Within r²SCAN+rVV10, CuTaTe₂ (P2₁/m) is found to have a net moment of 0.00 μB/formula unit. MnNi₄PtRu₂ (P4/mmm) was studied in r²SCAN (remark: another spin order may be lower), where its magnetic moment equals 10.69 μB/formula unit. Within r²SCAN, B₂Na₂O₆Pt (R3̄) is found to have a net moment of 0.00 μB/formula unit. iridium trifluoride (R3̄c) was studied in r²SCAN+rVV10, where its net magnetic moment equals 0.00 μB/formula unit. Within r²SCAN, SiTa₃ (I4̄) is found to have a total magnetic moment per formula unit of 0.00 μB. Within r²SCAN+rVV10, B₂NdO₈Tc (P1) (remark: 4f moments left out) is found to have a total magnetic moment per formula unit of 0.00 μB. Cs₂NiTe₂ (Immm) was studied in r²SCAN+rVV10, where its total spin moment equals 0.00 μB/formula unit. FeHfP₆ (C2/m) was studied in r²SCAN, where its total magnetic moment equals 0.00 μB/formula unit. Cu₃Ge₂O₆Zn (P4mm) was studied in rVV10 (remark: doubtful), where its net magnetic moment equals 0.47 μB/formula unit. Within r²SCAN+rVV10, Cu2Be13Te14 (P2221) is found to have a total magnetic moment of 0.00 μB per formula unit. Within r²SCAN, BaH₄Mg (Cmcm) is found to have a total magnetic moment of 0.00 μB per formula unit. ThAg2Cd (Fm-3m) was studied in r²SCAN, where its magnetic moment equals 0.00 μB/formula unit.